Computed values

CuSbF4 (R-3m); LDA; unit cell volume (hexagonal axes): 233.2 Å³; number of atoms in the cell: 18
Na2AgPd3Al4 (No. 115); r²SCAN; volume of the unit cell (Z = 1): 188.3 Å³; volume per atom: 18.83 Å³
anatase HfO2 (No. 141); PET-OMAD-S (machine-learned potential); volume of the unit cell: 165.5 Å³; number of atoms in the cell: 12
Cs3Mo2Cl9 (No. 160); r2SCAN+rVV10; unit cell volume (hexagonal axes): 1191 Å³; number of formula units Z: 3; volume per atom: 28.36 Å³
BiOBrCl2 (C2/m); r2SCAN+rVV10; unit cell volume: 474.2 Å³; number of formula units Z: 4
MgFeO3 (No. 148); SevenNet-l3i5 (machine-learned potential); unit cell volume (hexagonal axes): 313.5 Å³; number of formula units Z: 6
Ta3W4Ru (No. 25); PET-OMAD-S (machine-learned potential); volume of the unit cell (8 atoms): 130.9 Å³; volume per atom: 16.37 Å³
Mg2SiO4 (No. 227); PBEsol; unit cell volume (56 atoms): 531.1 Å³
ReCrB2 (No. 38); PBEsol; unit-cell volume: 72.32 Å³; number of atoms in the cell: 8; volume per atom: 9.040 Å³
Hf2WCo3AlGe2 (No. 6); r²SCAN; volume of the unit cell: 129.3 Å³; number of formula units Z: 1
InSnSb (No. 160); PET-MAD-S 1.6 (machine-learned potential); conventional cell volume (hexagonal axes, 18 atoms): 546.1 Å³; volume per atom: 30.34 Å³
NaGdSe2 (No. 166); PET-OMat-S (machine-learned potential); cell volume (hexagonal axes): 319.2 Å³; number of atoms in the cell: 12
PtCo5 (P-62m); PET-OMat-S (machine-learned potential); volume of the conventional unit cell: 70.32 Å³; number of atoms in the cell: 6
Si2CO2 (No. 36); r2SCAN+rVV10; cell volume V: 225.4 Å³; number of atoms in the cell: 20
Sc3B5N8 (No. 5); PET-OMat-S (machine-learned potential); volume of the unit cell (32 atoms): 327.5 Å³; volume per atom: 10.23 Å³
Cu3SnO5 (No. 1); r2SCAN+rVV10; volume of the conventional unit cell (72 atoms): 769.0 Å³
Sc2OsTl (No. 225); r2SCAN+rVV10; unit cell volume (16 atoms): 302.6 Å³
PdAuSn8 (No. 21); rSCAN; volume of the unit cell: 494.7 Å³; number of atoms in the cell: 20
Cd2MnS3 (No. 186); r²SCAN (remark: not the ground state); cell volume V (12 atoms): 291.7 Å³
Sr2HfZrO6 (No. 99); PBEsol; cell volume V (10 atoms): 139.8 Å³
Ru2CoAgAl6 (No. 38); PBEsol; conventional cell volume (20 atoms): 273.8 Å³; volume per atom: 13.69 Å³
BeCu2GeSe2S2 (C2); r²SCAN; cell volume (16 atoms): 298.4 Å³
Sr3TeO4Br2 (No. 38); r²SCAN; cell volume: 429.0 Å³; number of formula units Z: 2
VCl3 (No. 148); r²SCAN; conventional cell volume (hexagonal axes): 598.8 Å³; number of atoms in the cell: 24